Computed values

We ran r2SCAN+rVV10 on KRhBr4 [C2/c] and found that its nearest neighbours (Rh–Br) is 2.47 Å and its nearest neighbours (K–Br) is 3.22 Å.